AlB2-type MnB2; PBE+D3 (remark: in its own antiferromagnetic order); magnetic moment 0.00 Bohr magnetons per atom; vs lab value: saturation moment per atom 0.19 μB (per Mn atom, corrected for Mn3B4 impurity)
CaCoNiGe2 (I-4m2), -3% biaxial strain in the (001) plane; LDA; magnetic moment 0.00 Bohr magnetons per atom
copper oxide Cu2O3 (R-3c, no. 167); r²SCAN; magnetic moment 0.00 Bohr magnetons per atom
lanthanum scandium nitride LaScN2 (P4/nmm, no. 129); r²SCAN; magnetic moment 0.00 Bohr magnetons per atom
BaNiS2 (P4/nmm); r²SCAN; magnetic moment 0.00 Bohr magnetons per atom
TaS (P-6m2); r²SCAN; magnetic moment 0.00 Bohr magnetons per atom
ZnBi2B2O7 (Pba2, no. 32); r²SCAN; magnetic moment 0.00 Bohr magnetons per atom
actinium iron oxide AcFeO3 (R-3c, no. 167); HSE06; magnetic moment 0.00 Bohr magnetons per atom
yttrium silver telluride YAgTe2 (R3m, no. 160); HSE06; magnetic moment 0.00 Bohr magnetons per atom
intermetallic La5Fe2Au (I4/mcm, no. 140); r²SCAN; magnetic moment 0.00 Bohr magnetons per atom
calcium iron gallium oxide Ca3Fe2Ga2O10 (Pc, no. 7); r2SCAN+U; magnetic moment 0.47 Bohr magnetons per atom
K2NiF4-type NiLa2O4; PBEsol+U; magnetic moment 0.00 Bohr magnetons per atom